Calculated properties

## TiNi$_4$Al$_3$ (space group I4/mmm, no. 139)
r2SCAN results
volume: 12 Å³/atom

## PtPdSe$_4$ (space group C2/m, no. 12), +0.75% (100) biaxial strain
HSE06+D3(BJ) results
volume: 19 Å³/atom